First-principles data

Task: estimate the r2SCAN with HSE06 band edges result for a vacant Sc site in ScSr₂SbO₆ (P2₁/c, #14).
Answer: ZPL energy for electron capture by the -2 charge state 4.18 eV, lattice relaxation energy for electron capture by the -2 charge state 1.38 eV, mean energy of the phonons coupled to electron capture by a center of charge -2 53 meV, lower limit on the Huang–Rhys factor for electron capture by a center of charge -2 25.9, classical NMP barrier (e⁻ capture, initial charge state -2) 1.43 eV and vertical emission energy for radiative electron capture by the -2 state 2.81 eV

Task: estimate the r2SCAN+rVV10 with HSE06 band edges result for Eu substituting for Cd in ordered Cd₀.₅Zn₀.₅Se (I4̄2d, #122).
Answer: ZPL energy for electron capture by the +1 charge state 1.28 eV, lattice relaxation energy for electron capture by the +1 charge state 0.13 eV, vertical emission energy for radiative electron capture by the +1 state 1.15 eV and emission bandwidth at 300 K for electron capture by a center of charge +1 0.19 eV

Q: What does r2SCAN with HSE06 band edges give for O on F's site in GaAlF6 (R-3)?
A: The zero-phonon transition energy for hole capture by the q = -1 defect is 4.99 eV, the lattice reorganization energy λ (h⁺ capture, initial q = -1) is 1.73 eV, the mean phonon energy ħω for hole capture at q = -1 is 66 meV, the HR factor S, lower limit (h⁺ capture, charge state -1) is 26.1, the ΔEb (classical, nonradiative hole capture, q = -1) is 1.53 eV and the free-to-bound emission peak (radiative hole capture, initial q = -1) is 3.25 eV.

Q: What does r2SCAN with HSE06 band edges give for a vacant Ta site in TaRhSr₂O₆ (I4/m, #87) (remark: further charges may be stable)?
A: The ZPL energy for electron capture by the -4 charge state is 1.40 eV, the lattice relaxation energy for electron capture by the -4 charge state is 0.23 eV, the mean energy of the phonons coupled to electron capture by a center of charge -4 is 74 meV, the lower limit on the Huang–Rhys factor for electron capture by a center of charge -4 is 3.0, the classical NMP barrier (e⁻ capture, initial charge state -4) is 1.52 eV and the vertical emission energy for radiative electron capture by the -4 state is 1.17 eV.

Task: estimate the r2SCAN with HSE06 band edges result for As on S's site in ZnP2S6 (C2/c) (site 8f at 0.15 0.44 0.58).
Answer: ZPL energy for electron capture by the 0 charge state 1.56 eV, lattice relaxation energy for electron capture by the 0 charge state 0.42 eV, mean energy of the phonons coupled to electron capture by a center of charge 0 43 meV and vertical emission energy for radiative electron capture by the 0 state 1.14 eV

Task: estimate the r2SCAN+rVV10 with HSE06 band edges result for H in an interstitial position in Ba₂TeSe₂ (I4/mmm, #139).
Answer: zero-phonon transition energy for hole capture by the q = 0 defect 1.11 eV, lattice reorganization energy λ (h⁺ capture, initial q = 0) 0.70 eV, mean phonon energy ħω for hole capture at q = 0 42 meV and ΔEb (classical, nonradiative hole capture, q = 0) 0.06 eV

Q: What does r2SCAN with HSE06 band edges give for As substituting for Se in PtNa₂Se₂ (Cmc2₁, #36) (position 4a, x/a = 0, y/b = 0.22, z/c = 0.5) (remark: further charges may be stable)?
A: The zero-phonon transition energy for hole capture by the q = -1 defect is 1.06 eV, the lattice reorganization energy λ (h⁺ capture, initial q = -1) is 0.28 eV, the mean phonon energy ħω for hole capture at q = -1 is 20 meV, the HR factor S, lower limit (h⁺ capture, charge state -1) is 13.8, the ΔEb (classical, nonradiative hole capture, q = -1) is 0.55 eV and the free-to-bound emission peak (radiative hole capture, initial q = -1) is 0.78 eV.

Task: estimate the r2SCAN with HSE06 band edges result for Mg on Al's site in Mg3Al14O24 (Cm) (site 4b at 0.0 0.25 0.38) (remark: further charges may be stable).
Answer: ZPL energy for electron capture by the 0 charge state 4.69 eV, lattice relaxation energy for electron capture by the 0 charge state 1.35 eV, mean energy of the phonons coupled to electron capture by a center of charge 0 77 meV, lower limit on the Huang–Rhys factor for electron capture by a center of charge 0 17.7, classical NMP barrier (e⁻ capture, initial charge state 0) 2.06 eV and vertical emission energy for radiative electron capture by the 0 state 3.33 eV

Task: estimate the r2SCAN with HSE06 band edges result for N substituting for O in TlHCO₂ (Pnna, #52).
Answer: ZPL energy for electron capture by the 0 charge state 2.59 eV, lattice relaxation energy for electron capture by the 0 charge state 0.88 eV, mean energy of the phonons coupled to electron capture by a center of charge 0 79 meV, classical NMP barrier (e⁻ capture, initial charge state 0) 0.83 eV, vertical emission energy for radiative electron capture by the 0 state 1.71 eV and emission bandwidth at 300 K for electron capture by a center of charge 0 0.65 eV

Task: estimate the r2SCAN+rVV10 with HSE06 band edges result for Al substituting for Ge in GeSeS (P2₁/c, #14) (remark: further charges may be stable).
Answer: ZPL energy for electron capture by the 0 charge state 1.84 eV, lattice relaxation energy for electron capture by the 0 charge state 0.50 eV, mean energy of the phonons coupled to electron capture by a center of charge 0 28 meV, lower limit on the Huang–Rhys factor for electron capture by a center of charge 0 18.1, classical NMP barrier (e⁻ capture, initial charge state 0) 0.89 eV and vertical emission energy for radiative electron capture by the 0 state 1.34 eV

Q: What does r2SCAN+rVV10 with HSE06 band edges give for Tb substituting for Te in Cs₂TeI₆ (Fm3̄m, #225) (remark: further charges may be stable)?
A: The ZPL energy for electron capture by the 0 charge state is 1.03 eV, the lattice relaxation energy for electron capture by the 0 charge state is 0.79 eV, the mean energy of the phonons coupled to electron capture by a center of charge 0 is 11 meV, the lower limit on the Huang–Rhys factor for electron capture by a center of charge 0 is 73.6 and the classical NMP barrier (e⁻ capture, initial charge state 0) is 0.02 eV.

Task: estimate the r2SCAN with HSE06 band edges result for a vacant C site in 15R-SiC (position 3a, x/a = 0, y/b = 0, z/c = 0.32).
Answer: zero-phonon transition energy for hole capture by the q = +1 defect 1.67 eV, lattice reorganization energy λ (h⁺ capture, initial q = +1) 0.59 eV, mean phonon energy ħω for hole capture at q = +1 63 meV, HR factor S, lower limit (h⁺ capture, charge state +1) 9.4, ΔEb (classical, nonradiative hole capture, q = +1) 0.49 eV and free-to-bound emission peak (radiative hole capture, initial q = +1) 1.08 eV